Computed values

Compound & Space group & System & Method & Result & experiment \\
\hline
La$_2$SnSe$_4$ & #24 & - & a learned potential, harmonic, on a structure that the potential relaxed and DFT didn't & ratio of the lowest phonon gap's upper edge to its lower (1 if there is no gap) by a learned potential 1; zero-point energy by a learned potential 21.0 meV per atom; vibrational entropy at 298 K by a learned potential 299.6 J/(mol K) & - \\
lithium thiophosphate (Li3PS4) & #215 & - & a learned potential, harmonic, on a structure that the potential relaxed and DFT didn't & ratio of the lowest phonon gap's upper edge to its lower (1 if there is no gap) by a learned potential 1.7; zero-point energy by a learned potential 53.8 meV per atom; vibrational entropy at 298 K by a learned potential 200.8 J/(mol K) & - \\
BaMg$_2$As$_2$ & #139 & element: Ba & PET-MAD, harmonic (on a structure that the potential relaxed and DFT didn't) & ratio of the lowest phonon gap's upper edge to its lower (1 if there is no gap) by a learned potential 1.16; zero-point energy by a learned potential 31.1 meV per atom; vibrational entropy at 298 K by a learned potential 179.5 J/(mol K); harmonic heat capacity at 298 K by a learned potential 116.5 J/(mol K); mean frequency of Ba's vibrations by a learned potential 60 cm⁻¹; root-mean-square displacement of Ba along one axis at 298 K by a learned potential 0.142 Å & - \\
Li$_2$SiN$_2$ & #122 & - & a learned potential, harmonic, on a structure that the potential relaxed and DFT didn't & ratio of the lowest phonon gap's upper edge to its lower (1 if there is no gap) by a learned potential 1.07; zero-point energy by a learned potential 95.9 meV per atom; vibrational entropy at 298 K by a learned potential 54.5 J/(mol K) & - \\
Ti3Ta2Mo2Zn & P4/mmm & - & PET-MAD, harmonic, on a structure that the potential relaxed and DFT didn't & ratio of the lowest phonon gap's upper edge to its lower (1 if there is no gap) by a learned potential 1; zero-point energy by a learned potential 31.3 meV per atom; vibrational entropy at 298 K by a learned potential 260.8 J/(mol K) & - \\
SrLa$_2$ON$_2$ & #71 & - & a learned potential, harmonic, on a structure that the potential relaxed and DFT didn't & ratio of the lowest phonon gap's upper edge to its lower (1 if there is no gap) by a learned potential 1; zero-point energy by a learned potential 41.6 meV per atom; vibrational entropy at 298 K by a learned potential 168.6 J/(mol K) & - \\
ferric hydroxide (Fe(OH)3) & #173 & - & PET-OMat, harmonic (on a structure that the potential relaxed and DFT didn't) & ratio of the lowest phonon gap's upper edge to its lower (1 if there is no gap) by a learned potential 1.02; zero-point energy by a learned potential 167.9 meV per atom; vibrational entropy at 298 K by a learned potential 88.2 J/(mol K); harmonic heat capacity at 298 K by a learned potential 98.0 J/(mol K) & Fe(OH)3 (amorphous): standard entropy = 106.7 J/(mol K); Fe(OH)3 (phase not stated): heat capacity = 101.5 J/(mol K) (298 K) \\
Na4MoO5 & P-1 & - & PET-MAD, harmonic (on a structure that the potential relaxed and DFT didn't) & ratio of the lowest phonon gap's upper edge to its lower (1 if there is no gap) by a learned potential 1.03; zero-point energy by a learned potential 59.9 meV per atom; vibrational entropy at 298 K by a learned potential 211 J/(mol K); harmonic heat capacity at 298 K by a learned potential 200 J/(mol K) & - \\
LaPtSi & #109 & - & PET-MAD, harmonic, on a structure that the potential relaxed and DFT didn't & ratio of the lowest phonon gap's upper edge to its lower (1 if there is no gap) by a learned potential 1.19; zero-point energy by a learned potential 24.7 meV per atom; vibrational entropy at 298 K by a learned potential 124.2 J/(mol K) & - \\
Y$_3$Ir & #62 & - & a learned potential, harmonic, on a structure that the potential relaxed and DFT didn't & ratio of the lowest phonon gap's upper edge to its lower (1 if there is no gap) by a learned potential 1; zero-point energy by a learned potential 21.8 meV per atom; vibrational entropy at 298 K by a learned potential 167.2 J/(mol K) & - \\
Nb2 O6 Pu1 & No. 26 & - & PET-OMat, harmonic, on a structure that the potential relaxed and DFT didn't & ratio of the lowest phonon gap's upper edge to its lower (1 if there is no gap) by a learned potential 1.05; zero-point energy by a learned potential 55.9 meV per atom; vibrational entropy at 298 K by a learned potential 208.8 J/(mol K) & - \\
Ir$_2$BeSi & #225 & - & a learned potential, harmonic, on a structure that the potential relaxed and DFT didn't & ratio of the lowest phonon gap's upper edge to its lower (1 if there is no gap) by a learned potential 1.46; zero-point energy by a learned potential 46.3 meV per atom; vibrational entropy at 298 K by a learned potential 103.6 J/(mol K) & - \\
K5 O3 Rb1 & No. 166 & - & PET-MAD, harmonic (on a structure that the potential relaxed and DFT didn't) & ratio of the lowest phonon gap's upper edge to its lower (1 if there is no gap) by a learned potential 1; zero-point energy by a learned potential 29.3 meV per atom; vibrational entropy at 298 K by a learned potential 318.6 J/(mol K); harmonic heat capacity at 298 K by a learned potential 212.4 J/(mol K) & - \\
TlGaSn$_2$Se$_6$ & #1 & element: Tl & PET-MAD, harmonic (on a structure that the potential relaxed and DFT didn't) & ratio of the lowest phonon gap's upper edge to its lower (1 if there is no gap) by a learned potential 1.47; zero-point energy by a learned potential 23.4 meV per atom; vibrational entropy at 298 K by a learned potential 455 J/(mol K); harmonic heat capacity at 298 K by a learned potential 239 J/(mol K); mean frequency of Tl's vibrations by a learned potential 22 cm⁻¹ & - \\
Au$_3$In & #59 & element: Au & a learned potential, harmonic, on a structure that the potential relaxed and DFT didn't & ratio of the lowest phonon gap's upper edge to its lower (1 if there is no gap) by a learned potential 1; zero-point energy by a learned potential 16.4 meV per atom; vibrational entropy at 298 K by a learned potential 195.2 J/(mol K); mean frequency of Au's vibrations by a learned potential 80 cm⁻¹; root-mean-square displacement of Au along one axis at 298 K by a learned potential 0.104 Å & - \\
Pt6Cu2B & Fm-3m & - & PET-MAD, harmonic (on a structure that the potential relaxed and DFT didn't) & ratio of the lowest phonon gap's upper edge to its lower (1 if there is no gap) by a learned potential 2.66; zero-point energy by a learned potential 31.1 meV per atom; vibrational entropy at 298 K by a learned potential 358.2 J/(mol K); harmonic heat capacity at 298 K by a learned potential 206.1 J/(mol K) & - \\
C3 Mn1 S1 & No. 12 & element: C & PET-OMat, harmonic (on a structure that the potential relaxed and DFT didn't) & ratio of the lowest phonon gap's upper edge to its lower (1 if there is no gap) by a learned potential 1; zero-point energy by a learned potential 115.8 meV per atom; vibrational entropy at 298 K by a learned potential 86.5 J/(mol K); harmonic heat capacity at 298 K by a learned potential 72.5 J/(mol K); mean frequency of C's vibrations by a learned potential 920 cm⁻¹ & - \\
LuSiB3O8 & P21/c & - & a learned potential, harmonic, on a structure that the potential relaxed and DFT didn't & ratio of the lowest phonon gap's upper edge to its lower (1 if there is no gap) by a learned potential 1.03; zero-point energy by a learned potential 115.6 meV per atom; vibrational entropy at 298 K by a learned potential 144 J/(mol K) & - \\
LiRh$_6$P$_4$ & #187 & - & a learned potential, harmonic, on a structure that the potential relaxed and DFT didn't & ratio of the lowest phonon gap's upper edge to its lower (1 if there is no gap) by a learned potential 1; zero-point energy by a learned potential 42.5 meV per atom; vibrational entropy at 298 K by a learned potential 294 J/(mol K) & - \\
ScTiBe$_2$Ge$_2$ & #194 & element: Ge & a learned potential, harmonic, on a structure that the potential relaxed and DFT didn't & ratio of the lowest phonon gap's upper edge to its lower (1 if there is no gap) by a learned potential 2.02; zero-point energy by a learned potential 55.0 meV per atom; vibrational entropy at 298 K by a learned potential 136.2 J/(mol K); mean frequency of Ge's vibrations by a learned potential 190 cm⁻¹; root-mean-square displacement of Ge along one axis at 298 K by a learned potential 0.068 Å & - \\
tantalum monohydride (TaH) & #66 & element: H & PET-OMat, harmonic (on a structure that the potential relaxed and DFT didn't) & ratio of the lowest phonon gap's upper edge to its lower (1 if there is no gap) by a learned potential 5.15; zero-point energy by a learned potential 135.5 meV per atom; vibrational entropy at 298 K by a learned potential 39.0 J/(mol K); harmonic heat capacity at 298 K by a learned potential 25.8 J/(mol K); mean frequency of H's vibrations by a learned potential 1324 cm⁻¹; root-mean-square displacement of H along one axis at 298 K by a learned potential 0.124 Å & - \\
ordered K$_{0.25}$Na$_{0.75}$AlSiO$_4$ & #82 & - & a learned potential, harmonic, on a structure that the potential relaxed and DFT didn't & ratio of the lowest phonon gap's upper edge to its lower (1 if there is no gap) by a learned potential 1.04; zero-point energy by a learned potential 87.9 meV per atom; vibrational entropy at 298 K by a learned potential 121.1 J/(mol K) & - \\
Pr$_4$Sc$_3$Rh$_5$O$_{18}$ & #14 & - & a learned potential, harmonic, on a structure that the potential relaxed and DFT didn't & ratio of the lowest phonon gap's upper edge to its lower (1 if there is no gap) by a learned potential 1; zero-point energy by a learned potential 65.8 meV per atom; vibrational entropy at 298 K by a learned potential 585 J/(mol K) & - \\
Ag2TaVO6 & P21 & - & a learned potential, harmonic, on a structure that the potential relaxed and DFT didn't & ratio of the lowest phonon gap's upper edge to its lower (1 if there is no gap) by a learned potential 1.03; zero-point energy by a learned potential 60.0 meV per atom; vibrational entropy at 298 K by a learned potential 243 J/(mol K) & - \\
K2Sn2O3 & R32 & - & a learned potential, harmonic, on a structure that the potential relaxed and DFT didn't & ratio of the lowest phonon gap's upper edge to its lower (1 if there is no gap) by a learned potential 1.76; zero-point energy by a learned potential 41.2 meV per atom; vibrational entropy at 298 K by a learned potential 230.3 J/(mol K) & - \\
K$_2$Ba$_3$S$_6$ & #25 & - & PET-MAD, harmonic (on a structure that the potential relaxed and DFT didn't) & ratio of the lowest phonon gap's upper edge to its lower (1 if there is no gap) by a learned potential 1.93; zero-point energy by a learned potential 27.8 meV per atom; vibrational entropy at 298 K by a learned potential 414 J/(mol K); harmonic heat capacity at 298 K by a learned potential 260 J/(mol K) & - \\
Na$_2$Zn$_4$O$_5$ & #12 & - & PET-MAD, harmonic (on a structure that the potential relaxed and DFT didn't) & ratio of the lowest phonon gap's upper edge to its lower (1 if there is no gap) by a learned potential 1.04; zero-point energy by a learned potential 53.8 meV per atom; vibrational entropy at 298 K by a learned potential 258 J/(mol K); harmonic heat capacity at 298 K by a learned potential 228 J/(mol K) & - \\
Ca$_6$BiAsN$_2$ & #123 & - & a learned potential, harmonic, on a structure that the potential relaxed and DFT didn't & ratio of the lowest phonon gap's upper edge to its lower (1 if there is no gap) by a learned potential 1; zero-point energy by a learned potential 39.4 meV per atom; vibrational entropy at 298 K by a learned potential 303 J/(mol K) & - \\
Cs$_2$TlSrBr$_5$ & #11 & - & PET-MAD, harmonic (on a structure that the potential relaxed and DFT didn't) & ratio of the lowest phonon gap's upper edge to its lower (1 if there is no gap) by a learned potential 1; zero-point energy by a learned potential 13.1 meV per atom; vibrational entropy at 298 K by a learned potential 503.1 J/(mol K); harmonic heat capacity at 298 K by a learned potential 221.4 J/(mol K) & - \\
β-platinum dioxide (PtO2) & #58 & - & PET-MAD, harmonic (on a structure that the potential relaxed and DFT didn't) & ratio of the lowest phonon gap's upper edge to its lower (1 if there is no gap) by a learned potential 1.48; zero-point energy by a learned potential 77.5 meV per atom; vibrational entropy at 298 K by a learned potential 50.1 J/(mol K); harmonic heat capacity at 298 K by a learned potential 52.8 J/(mol K) & - \\
LiAlO2 & R-3m & element: Li & PET-MAD, harmonic (on a structure that the potential relaxed and DFT didn't) & ratio of the lowest phonon gap's upper edge to its lower (1 if there is no gap) by a learned potential 1; zero-point energy by a learned potential 85.3 meV per atom; vibrational entropy at 298 K by a learned potential 45.6 J/(mol K); harmonic heat capacity at 298 K by a learned potential 67.2 J/(mol K); mean frequency of Li's vibrations by a learned potential 378 cm⁻¹; root-mean-square displacement of Li along one axis at 298 K by a learned potential 0.105 Å & LiAlO2 (phase not stated): standard entropy = 53.3 J/(mol K) (298 K), heat capacity = 67.81 J/(mol K) (298 K) \\
scandium phosphide (ScP) & #225 & - & PET-MAD, harmonic (on a structure that the potential relaxed and DFT didn't) & ratio of the lowest phonon gap's upper edge to its lower (1 if there is no gap) by a learned potential 1; zero-point energy by a learned potential 43.6 meV per atom; vibrational entropy at 298 K by a learned potential 49.2 J/(mol K); harmonic heat capacity at 298 K by a learned potential 44.6 J/(mol K) & - \\